Simulation summary

Calculations on amorphous Zr$_{0.94}$Al$_{0.06}$O$_{1.97}$ with r2SCAN+rVV10 (remark: a learned potential made the glass; this method failed its lab check; its conductivities tend to be low) yield a 600 K thermal conductivity by the Allen-Feldman (AF) method of 1.24 W/m·K.
Calculations on TiV$_{6}$W in Amm2, #38 with r²SCAN yield a smallest vanadium–vanadium separation d$_{min}$ of 2.62 Å, a minimum vanadium–tungsten bond distance d$_{min}$ of 2.62 Å and a minimum titanium–vanadium bond distance d$_{min}$ of 2.63 Å.
Calculations on Ge(TeO$_{3}$)$_{2}$ in P2$_{1}$/c, #14 (temperature: 600 K) with r²SCAN yield a percentage ratio of third-order to harmonic forces under classical thermal sampling of 20, a percentage share of four-phonon interactions in the scattering of heat-conducting phonons of 12 and a coherence contribution to lattice thermal conductivity in percent of 10.
With r2SCAN+U, we obtain for Ba$_{4}$Mn$_{3}$Ga(P$_{2}$O$_{7}$)$_{4}$ in P1, #1 (remark: the magnetic order is undecided) a max. atomic moment of 4.19 Bohr magnetons, a saturation magnetization of 0.12 T and a magnetic energy difference ΔE = E$_{other}$ − E$_{FM}$ (lowest-energy other order) of -2 meV per magnetic atom.
Calculations on LuBi$_{2}$O$_{4}$Cl in P4/mmm, #123 with r²SCAN yield a computed smallest direct band-gap energy E$_{g}$,dir of 2.10 eV and a computed fundamental gap including spin–orbit effects of 1.64 eV.
Calculations on GdRu$_{2}$SiC in Cmcm, #63 with r²SCAN yield an electronic density of states at the Fermi level N(E$_{F}$) of 0.44 per eV per atom.
With r²SCAN, we obtain for Ca$_{2}$Mg$_{5}$As$_{3}$N$_{2}$ in I4/mmm, #139 a small-sphere absorption in water over the 400–700 nm range of 2.5 μm²/μm³ and a small-sphere absorption in water over the 700–1350 nm range of 13 μm²/μm³.
Calculations on the (210) surface of Mg3ZnO4 in P-43m (ending in half a plane of Mg over half a plane of O, Mg (out of MgZn) and 2 O, from the bulk band edges) with r²SCAN yield a surface ionization potential of 5.78 eV.